Calculated properties

WInNaF6 [P-31c]
functional: r2SCAN+U shifted to the HSE06 gap
calculated onset above band gap: 1.35 eV
onset of direct absorption at 10 per μm: 4.71 eV
direct absorption at 589 nm: 0.38 per μm
efficiency of an ideal solar cell 0.5 μm thick by direct absorption: 4.9 %

SnPbO4 [Cmmm]
functional: r2SCAN shifted to the HSE06 gap
calculated onset above band gap: 0.75 eV
onset of direct absorption at 10 per μm: 3.13 eV
direct absorption at 589 nm: 3.7 per μm
efficiency of an ideal solar cell 0.5 μm thick by direct absorption: 13.4 %

C6H4Cl4GaNSTe [P-1]
functional: r2SCAN+rVV10 shifted to the HSE06 gap
calculated onset above band gap: 0.21 eV
onset of direct absorption at 10 per μm: 2.24 eV
direct absorption at 589 nm: 3.1 per μm
efficiency of an ideal solar cell 0.5 μm thick by direct absorption: 22.7 %

Fe3TiSb2P6O24 [P1]
functional: r2SCAN+U shifted to the HSE06 gap
calculated onset above band gap: 0.01 eV
onset of direct absorption at 10 per μm: 3.65 eV
direct absorption at 589 nm: 0.095 per μm
efficiency of an ideal solar cell 0.5 μm thick by direct absorption: 5.9 %

NH4NiWSe4 [P1]
functional: r2SCAN+rVV10 shifted to the HSE06 gap
calculated onset above band gap: 0.08 eV
onset of direct absorption at 10 per μm: 1.75 eV
efficiency of an ideal solar cell 0.5 μm thick by direct absorption: 26.6 %

TaLaS4 [I41/amd]
functional: r2SCAN+rVV10 shifted to the HSE06 gap
calculated onset above band gap: 0.49 eV
onset of direct absorption at 10 per μm: 3.32 eV
direct absorption at 589 nm: 0.00 per μm
efficiency of an ideal solar cell 0.5 μm thick by direct absorption: 4.3 %

CdAg2TlCl8 [P2/m]
functional: r2SCAN+rVV10 shifted to the HSE06 gap
calculated onset above band gap: 0.01 eV
onset of direct absorption at 10 per μm: 0.61 eV
direct absorption at 589 nm: 15 per μm
efficiency of an ideal solar cell 0.5 μm thick by direct absorption: 14.3 %

FeMnKCl6 [P312]
functional: r2SCAN+U+rVV10 shifted to the HSE06 gap
calculated onset above band gap: 0.04 eV
onset of direct absorption at 10 per μm: 2.42 eV
direct absorption at 589 nm: 0.00 per μm
efficiency of an ideal solar cell 0.5 μm thick by direct absorption: 12.0 %

Ag4IBr3 [I-42m]
functional: r2SCAN+rVV10 shifted to the HSE06 gap
calculated onset above band gap: 0.02 eV
onset of direct absorption at 10 per μm: 4.09 eV
direct absorption at 589 nm: 0.00 per μm
efficiency of an ideal solar cell 0.5 μm thick by direct absorption: 14.0 %

MgMoF6 [R-3]
functional: r2SCAN+U shifted to the HSE06 gap
calculated onset above band gap: 0.06 eV
onset of direct absorption at 10 per μm: 5.55 eV
direct absorption at 589 nm: 0.00 per μm
efficiency of an ideal solar cell 0.5 μm thick by direct absorption: 2.8 %

AgCs2Cl2F2 [Cmce]
functional: r2SCAN+rVV10 shifted to the HSE06 gap
calculated onset above band gap: 0.82 eV
onset of direct absorption at 10 per μm: 2.89 eV
direct absorption at 589 nm: 0.00 per μm
efficiency of an ideal solar cell 0.5 μm thick by direct absorption: 4.1 %

delta-Y2S3
functional: r2SCAN shifted to the HSE06 gap
calculated onset above band gap: 0.72 eV
onset of direct absorption at 10 per μm: 3.66 eV
direct absorption at 589 nm: 0.00 per μm
efficiency of an ideal solar cell 0.5 μm thick by direct absorption: 4.1 %

C26H42Si2 [P-1]
functional: r2SCAN+rVV10 shifted to the HSE06 gap
calculated onset above band gap: 0.00 eV
onset of direct absorption at 10 per μm: 3.35 eV
direct absorption at 589 nm: 0.00 per μm

KTlGeSeS2 [P-1]
functional: r2SCAN+rVV10 shifted to the HSE06 gap
calculated onset above band gap: 0.40 eV
onset of direct absorption at 10 per μm: 3.08 eV
direct absorption at 589 nm: 0.00 per μm
efficiency of an ideal solar cell 0.5 μm thick by direct absorption: 6.6 %

MoRh2Ba3O9 [P63/mmc]
functional: r2SCAN shifted to the HSE06 gap
calculated onset above band gap: 0.08 eV
onset of direct absorption at 10 per μm: 2.61 eV
direct absorption at 589 nm: 0.00 per μm
efficiency of an ideal solar cell 0.5 μm thick by direct absorption: 12.4 %

ThLi2Te3 [C2/m]
functional: r2SCAN+rVV10 shifted to the HSE06 gap
calculated onset above band gap: 0.51 eV
onset of direct absorption at 10 per μm: 2.67 eV
direct absorption at 589 nm: 0.032 per μm
efficiency of an ideal solar cell 0.5 μm thick by direct absorption: 12.1 %

TiCrCuS4 [Pnma]
functional: r2SCAN shifted to the HSE06 gap
calculated onset above band gap: 0.13 eV
onset of direct absorption at 10 per μm: 1.42 eV
direct absorption at 589 nm: 43 per μm
efficiency of an ideal solar cell 0.5 μm thick by direct absorption: 28.8 %

ZnK2GeTe4 [I-42m]
functional: r2SCAN+rVV10 shifted to the HSE06 gap
calculated onset above band gap: 0.86 eV
onset of direct absorption at 10 per μm: 2.26 eV
direct absorption at 589 nm: 4.4 per μm
efficiency of an ideal solar cell 0.5 μm thick by direct absorption: 12.5 %

OsYCa2O6 [P21/c]
functional: r2SCAN shifted to the HSE06 gap
calculated onset above band gap: 0.48 eV
onset of direct absorption at 10 per μm: 3.02 eV
direct absorption at 589 nm: 0.00 per μm
efficiency of an ideal solar cell 0.5 μm thick by direct absorption: 5.3 %

ordered W0.5Mo0.5Se2 [P-6m2]
functional: r2SCAN shifted to the HSE06 gap+SOC
calculated onset above band gap: 0.34 eV
onset of direct absorption at 10 per μm: 2.10 eV
direct absorption at 589 nm: 10 per μm
efficiency of an ideal solar cell 0.5 μm thick by direct absorption: 22.7 %

ZrLi2Cs2Te4 [C222]
functional: r2SCAN+rVV10 shifted to the HSE06 gap
calculated onset above band gap: 0.39 eV
onset of direct absorption at 10 per μm: 3.04 eV
direct absorption at 589 nm: 0.00 per μm
efficiency of an ideal solar cell 0.5 μm thick by direct absorption: 8.3 %

Zn2P2Se6 [C2/m]
functional: r2SCAN+rVV10 shifted to the HSE06 gap
calculated onset above band gap: 0.60 eV
onset of direct absorption at 10 per μm: 3.24 eV
direct absorption at 589 nm: 0.00 per μm
efficiency of an ideal solar cell 0.5 μm thick by direct absorption: 6.4 %

UPbBa2S6 [C2/m]
functional: r2SCAN+rVV10 shifted to the HSE06 gap
calculated onset above band gap: 0.61 eV
onset of direct absorption at 10 per μm: 2.28 eV
direct absorption at 589 nm: 0.29 per μm
efficiency of an ideal solar cell 0.5 μm thick by direct absorption: 14.4 %

VK2PN4 [I-4]
functional: r2SCAN shifted to the HSE06 gap
calculated onset above band gap: 0.21 eV
onset of direct absorption at 10 per μm: 2.88 eV
direct absorption at 589 nm: 0.00 per μm
efficiency of an ideal solar cell 0.5 μm thick by direct absorption: 8.0 %

NiIn(BO3)2 [P-1]
functional: r2SCAN+U shifted to the HSE06 gap
calculated onset above band gap: 0.08 eV
onset of direct absorption at 10 per μm: 2.39 eV
direct absorption at 589 nm: 0.44 per μm
efficiency of an ideal solar cell 0.5 μm thick by direct absorption: 18.8 %

orthorhombic TiGdO3
functional: r2SCAN+U shifted to the HSE06 gap
calculated onset above band gap: 0.23 eV
onset of direct absorption at 10 per μm: 2.39 eV
direct absorption at 589 nm: 0.0070 per μm
efficiency of an ideal solar cell 0.5 μm thick by direct absorption: 14.6 %

CeTl2S2Br2 [I4/mmm]
functional: r2SCAN+rVV10 shifted to the HSE06 gap
calculated onset above band gap: 0.04 eV
onset of direct absorption at 10 per μm: 2.43 eV
direct absorption at 589 nm: 4.9 per μm
efficiency of an ideal solar cell 0.5 μm thick by direct absorption: 28.5 %

Sn2Al2S5 [Pna21]
functional: r2SCAN shifted to the HSE06 gap
calculated onset above band gap: 0.09 eV
onset of direct absorption at 10 per μm: 2.68 eV
direct absorption at 589 nm: 0.00 per μm
efficiency of an ideal solar cell 0.5 μm thick by direct absorption: 12.2 %

ZrGeTe3Se [Cmc21]
functional: r2SCAN+rVV10 shifted to the HSE06 gap
calculated onset above band gap: 0.28 eV
onset of direct absorption at 10 per μm: 1.36 eV
direct absorption at 589 nm: 18 per μm
efficiency of an ideal solar cell 0.5 μm thick by direct absorption: 16.6 %

SrAg2NpCl8 [P-1]
functional: r2SCAN+rVV10 shifted to the HSE06 gap
calculated onset above band gap: 0.02 eV
onset of direct absorption at 10 per μm: 5.24 eV
direct absorption at 589 nm: 0.00 per μm
efficiency of an ideal solar cell 0.5 μm thick by direct absorption: 12.1 %

ZnMgLa2Te5 [Cmc21]
functional: r2SCAN+rVV10 shifted to the HSE06 gap
calculated onset above band gap: 0.23 eV
onset of direct absorption at 10 per μm: 2.48 eV
direct absorption at 589 nm: 5.5 per μm
efficiency of an ideal solar cell 0.5 μm thick by direct absorption: 24.4 %

Np2CdRb3O9 [P-3m1]
functional: r2SCAN shifted to the HSE06 gap
calculated onset above band gap: 1.12 eV
onset of direct absorption at 10 per μm: 3.97 eV
direct absorption at 589 nm: 0.00 per μm
efficiency of an ideal solar cell 0.5 μm thick by direct absorption: 1.0 %